Within r2SCAN meta-GGA, CuAlF₆ (space group R-3) is found to have a unit cell volume (hexagonal axes) of 253.8 Å³ and a number of atoms in the cell of 24.
Ti₂PbCaO₆ (space group I-42m) was studied in MACE-MPA-0 (machine-learned potential), where its unit cell volume (20 atoms) equals 241.4 Å³ and its volume per atom equals 12.07 Å³.
Within DFT (PBEsol), BiSn₂Ag₆Co₃ (space group P3m1) is found to have a cell volume V of 203.6 Å³ and a number of atoms in the cell of 12.
Within DFT (PBE), Ti₃Si (space group Pm-3m) is found to have a unit cell volume (4 atoms) of 62.60 Å³ and a volume per atom of 15.65 Å³.
Within r2SCAN+rVV10, C₁₂H₁₈Au₂CuN₆ (space group P2₁) is found to have a unit cell volume of 812.8 Å³ and a number of formula units Z of 2.
Na2La2SnSe5 (space group C2/m) was studied in r2SCAN+rVV10, where its conventional cell volume (Z = 4) equals 1112 Å³ and its volume per atom equals 27.79 Å³.
Within SevenNet-l3i5 (machine-learned potential), ZnGaAlO₄ (space group R3m) is found to have a unit cell volume (hexagonal axes) of 223.7 Å³ and a number of atoms in the cell of 21.
CuBSi₄N₄ (space group P-43m) was studied in HSE06 hybrid DFT, where its volume of the conventional unit cell (10 atoms) equals 250.6 Å³.